DFT results

Crystal & Symmetry & Theory & Result \\
\hline
LaNiGa2 & Cmcm & DFT-PBEsol & unit cell volume (16 atoms) 299.0 Å³; volume per atom 18.69 Å³ \\
Tl6SI4 & P4/mnc & PBE0 & unit cell volume 889.7 Å³; number of formula units Z 2 \\